{"formula": "IrCu5", "sg": "No. 12", "xc": "r2SCAN", "ω_p [eV]": 5.57, "rms electron group velocity at E_F [×10⁵ m/s]": 5.06, "ρλ [×10⁻¹⁶ Ω m²]": 9.32, "ħω_p,min [eV]": 5.06, "maximum plasma energy ħω_p [eV]": 6.27, "ρλ product along the best axis [×10⁻¹⁶ Ω m²]": 7.16}
{"formula": "V5Ru3", "sg": "No. 65", "xc": "r2SCAN", "ω_p [eV]": 4.33, "rms electron group velocity at E_F [×10⁵ m/s]": 3.84, "ρλ [×10⁻¹⁶ Ω m²]": 11.4, "ħω_p,min [eV]": 3.92, "maximum plasma energy ħω_p [eV]": 4.53, "ρλ product along the best axis [×10⁻¹⁶ Ω m²]": 10.1}
{"formula": "Y3Ag2Ge4", "sg": "No. 12", "xc": "r2SCAN", "ω_p [eV]": 3.30, "rms electron group velocity at E_F [×10⁵ m/s]": 5.20, "ρλ [×10⁻¹⁶ Ω m²]": 26.8, "ħω_p,min [eV]": 2.18, "maximum plasma energy ħω_p [eV]": 4.00, "ρλ product along the best axis [×10⁻¹⁶ Ω m²]": 21.6}
{"formula": "HfTi2Ga", "sg": "Cmcm", "xc": "r2SCAN", "ω_p [eV]": 2.97, "rms electron group velocity at E_F [×10⁵ m/s]": 2.64, "ρλ [×10⁻¹⁶ Ω m²]": 16.1, "ħω_p,min [eV]": 2.04, "maximum plasma energy ħω_p [eV]": 3.65, "ρλ product along the best axis [×10⁻¹⁶ Ω m²]": 10.8}
{"formula": "Sr2Cu4InGe3", "sg": "P-4m2", "xc": "r2SCAN", "ω_p [eV]": 5.22, "rms electron group velocity at E_F [×10⁵ m/s]": 7.04, "ρλ [×10⁻¹⁶ Ω m²]": 13.2, "ħω_p,min [eV]": 4.46, "maximum plasma energy ħω_p [eV]": 5.56, "ρλ product along the best axis [×10⁻¹⁶ Ω m²]": 11.6}
{"formula": "Sr2AuIn6", "sg": "No. 164", "xc": "r2SCAN", "ω_p [eV]": 4.83, "rms electron group velocity at E_F [×10⁵ m/s]": 7.18, "ρλ [×10⁻¹⁶ Ω m²]": 15.8, "ħω_p,min [eV]": 4.51, "maximum plasma energy ħω_p [eV]": 4.98, "ρλ product along the best axis [×10⁻¹⁶ Ω m²]": 15.0}
{"formula": "Ir3Te4S2", "sg": "No. 12", "xc": "r2SCAN", "ω_p [eV]": 1.58, "rms electron group velocity at E_F [×10⁵ m/s]": 3.61, "ρλ [×10⁻¹⁶ Ω m²]": 73.3, "ħω_p,min [eV]": 0.86, "maximum plasma energy ħω_p [eV]": 2.26, "ρλ product along the best axis [×10⁻¹⁶ Ω m²]": 36.8}
{"formula": "AuNbS2", "sg": "P-6m2", "xc": "r2SCAN", "ω_p [eV]": 0.72, "rms electron group velocity at E_F [×10⁵ m/s]": 2.70, "ρλ [×10⁻¹⁶ Ω m²]": 271, "ħω_p,min [eV]": 0.69, "maximum plasma energy ħω_p [eV]": 0.76, "ρλ product along the best axis [×10⁻¹⁶ Ω m²]": 269}
{"formula": "Y12MgFe6", "sg": "No. 204", "xc": "r2SCAN", "ω_p [eV]": 1.75, "rms electron group velocity at E_F [×10⁵ m/s]": 1.77, "ρλ [×10⁻¹⁶ Ω m²]": 30.0, "transport spin polarisation [%]": 3}
{"formula": "LaAuAsO", "sg": "P4/nmm", "xc": "r2SCAN", "ω_p [eV]": 2.75, "rms electron group velocity at E_F [×10⁵ m/s]": 3.00, "ρλ [×10⁻¹⁶ Ω m²]": 20.9, "ħω_p,min [eV]": 1.78, "maximum plasma energy ħω_p [eV]": 3.13, "ρλ product along the best axis [×10⁻¹⁶ Ω m²]": 16.6}
{"formula": "Ta5GaSi2", "sg": "I4/mcm", "xc": "r2SCAN", "ω_p [eV]": 2.74, "rms electron group velocity at E_F [×10⁵ m/s]": 4.75, "ρλ [×10⁻¹⁶ Ω m²]": 32.6, "ħω_p,min [eV]": 2.58, "maximum plasma energy ħω_p [eV]": 3.03, "ρλ product along the best axis [×10⁻¹⁶ Ω m²]": 27.0}
{"formula": "PtIn5", "sg": "No. 140", "xc": "r2SCAN", "ω_p [eV]": 4.32, "rms electron group velocity at E_F [×10⁵ m/s]": 9.64, "ρλ [×10⁻¹⁶ Ω m²]": 26.8, "ħω_p,min [eV]": 3.27, "maximum plasma energy ħω_p [eV]": 5.89, "ρλ product along the best axis [×10⁻¹⁶ Ω m²]": 15.9}
{"formula": "Ag7As", "sg": "No. 225", "xc": "r2SCAN", "ω_p [eV]": 6.08, "rms electron group velocity at E_F [×10⁵ m/s]": 10.2, "ρλ [×10⁻¹⁶ Ω m²]": 13.8}
{"formula": "Pt5Zn", "sg": "No. 65", "xc": "r2SCAN", "ω_p [eV]": 4.89, "rms electron group velocity at E_F [×10⁵ m/s]": 4.20, "ρλ [×10⁻¹⁶ Ω m²]": 9.89, "ħω_p,min [eV]": 4.03, "maximum plasma energy ħω_p [eV]": 5.47, "ρλ product along the best axis [×10⁻¹⁶ Ω m²]": 7.79}
{"formula": "CeMgPd5P2", "sg": "No. 123", "xc": "r2SCAN", "ω_p [eV]": 3.14, "rms electron group velocity at E_F [×10⁵ m/s]": 5.26, "ρλ [×10⁻¹⁶ Ω m²]": 27.5, "ħω_p,min [eV]": 2.57, "maximum plasma energy ħω_p [eV]": 3.39, "ρλ product along the best axis [×10⁻¹⁶ Ω m²]": 24.1}
{"formula": "Y2Pt3AuSi4", "sg": "P-4m2", "xc": "r2SCAN", "ω_p [eV]": 5.28, "rms electron group velocity at E_F [×10⁵ m/s]": 7.52, "ρλ [×10⁻¹⁶ Ω m²]": 13.5, "ħω_p,min [eV]": 4.07, "maximum plasma energy ħω_p [eV]": 5.79, "ρλ product along the best axis [×10⁻¹⁶ Ω m²]": 11.4}
{"formula": "Mg2SnN", "sg": "No. 194", "xc": "r2SCAN", "ω_p [eV]": 6.11, "rms electron group velocity at E_F [×10⁵ m/s]": 9.80, "ρλ [×10⁻¹⁶ Ω m²]": 15.4, "ħω_p,min [eV]": 1.88, "maximum plasma energy ħω_p [eV]": 7.37, "ρλ product along the best axis [×10⁻¹⁶ Ω m²]": 11.2}
{"formula": "CaAu4Zn2Al", "sg": "No. 166", "xc": "r2SCAN", "ω_p [eV]": 6.55, "rms electron group velocity at E_F [×10⁵ m/s]": 9.88, "ρλ [×10⁻¹⁶ Ω m²]": 11.9, "ħω_p,min [eV]": 5.14, "maximum plasma energy ħω_p [eV]": 7.15, "ρλ product along the best axis [×10⁻¹⁶ Ω m²]": 10.2}
{"formula": "MgAuAl2", "sg": "No. 63", "xc": "r2SCAN", "ω_p [eV]": 6.00, "rms electron group velocity at E_F [×10⁵ m/s]": 8.97, "ρλ [×10⁻¹⁶ Ω m²]": 13.5, "ħω_p,min [eV]": 4.71, "maximum plasma energy ħω_p [eV]": 6.91, "ρλ product along the best axis [×10⁻¹⁶ Ω m²]": 11.0}
{"formula": "Zr2Se", "sg": "No. 12", "xc": "r2SCAN", "ω_p [eV]": 1.98, "rms electron group velocity at E_F [×10⁵ m/s]": 2.10, "ρλ [×10⁻¹⁶ Ω m²]": 30.8, "ħω_p,min [eV]": 1.42, "maximum plasma energy ħω_p [eV]": 2.58, "ρλ product along the best axis [×10⁻¹⁶ Ω m²]": 20.3}
{"formula": "Ca2Ir4Ge3Si", "sg": "No. 115", "xc": "r2SCAN", "ω_p [eV]": 4.09, "rms electron group velocity at E_F [×10⁵ m/s]": 5.37, "ρλ [×10⁻¹⁶ Ω m²]": 17.0, "ħω_p,min [eV]": 2.07, "maximum plasma energy ħω_p [eV]": 4.79, "ρλ product along the best axis [×10⁻¹⁶ Ω m²]": 12.8}
{"formula": "Hf10Sn7", "sg": "No. 162", "xc": "r2SCAN", "ω_p [eV]": 2.35, "rms electron group velocity at E_F [×10⁵ m/s]": 3.00, "ρλ [×10⁻¹⁶ Ω m²]": 28.7, "ħω_p,min [eV]": 1.80, "maximum plasma energy ħω_p [eV]": 3.18, "ρλ product along the best axis [×10⁻¹⁶ Ω m²]": 17.0}
{"formula": "TiNi4Ga", "sg": "No. 12", "xc": "r2SCAN", "ω_p [eV]": 3.79, "rms electron group velocity at E_F [×10⁵ m/s]": 3.51, "ρλ [×10⁻¹⁶ Ω m²]": 12.5, "ħω_p,min [eV]": 3.38, "maximum plasma energy ħω_p [eV]": 4.16, "ρλ product along the best axis [×10⁻¹⁶ Ω m²]": 10.4}
{"formula": "YPt2Si2", "sg": "No. 129", "xc": "r2SCAN", "ω_p [eV]": 4.98, "rms electron group velocity at E_F [×10⁵ m/s]": 6.03, "ρλ [×10⁻¹⁶ Ω m²]": 12.5, "ħω_p,min [eV]": 3.88, "maximum plasma energy ħω_p [eV]": 5.45, "ρλ product along the best axis [×10⁻¹⁶ Ω m²]": 10.4}